Calculated properties

Q: What does r2SCAN+U give for TiGeVO6 (space group Pna21) (remark: the magnetic order is undecided)?
A: The magnetic moment per formula unit is 1.00 μB.

Task: estimate the DFT-r2SCAN result for Ni₃Th₇ (space group P6₃mc, no. 186).
Answer: total moment μ_tot 0.00 μB per formula unit